Simulation summary

CuOTl (I4/m) / strained cells' stresses (r2SCAN+U) / longitudinal elastic constant supplied to AMSET 35 GPa
Hf₂S₈SnZr (P1), at 0.5 GPa / evGW@r2SCAN / calculated electronic band gap 1.72 eV
MgNd₂O₆Sn (P2₁/c), at 600 K / r2SCAN / phonon thermal conductivity along the a axis 2.8 W/(m K) / κ_lat (b axis) 2.4 W/(m K) / LTC along the c-axis 2.7 W/(m K)
AgAl₄Cu₂Ir (P3m1) / PET-OMat-S (machine-learned potential) / formation energy from the elements -0.36 eV per atom
C14H10O6U (C2/m) / r2SCAN and r2SCAN+rVV10 / optical dielectric constant 3.10 / ionic dielectric constant 1.27 / optical refractive index 1.76 / Δn 0.335 / electronic zero-frequency reflectivity R(0) 0.076 / electronic polarizability 32.1 Å³ per formula unit
DyGa₂Ni (Cmcm) / r2SCAN / ε′(633 nm) -6.3 / ε_2 at 633 nm 23
FeNb₂S₄ (P3̄m1) / r2SCAN+rVV10 / bulk modulus K 73 GPa
BeTe₂Zn (Cm), at 600 K / r2SCAN+rVV10 / median mean free path of heat-carrying phonons 77 nm / median group velocity of heat-carrying phonons 2.1 km/s / median phonon lifetime (heat-carrying modes) 31 ps
Cd₆HgTe₇ (I4̄m2) / Stillinger-Weber (force field) / average volume per atom 33.9 Å^3/atom
GeSeSn (P4/nmm) / PBEsol / density of states N(E) averaged over approximately E_F ± 0.2 eV 0.319 states/eV per atom
Bi₂In₄S₉ (P2₁/m), 4f7/2 core orbital of bismuth / HSE06 / binding energy relative to the valence band maximum 155.82 eV
Pd2AuGa4 (C2/m) / r2SCAN / ρλ along the worst axis 19.7 ×10⁻¹⁶ Ω m²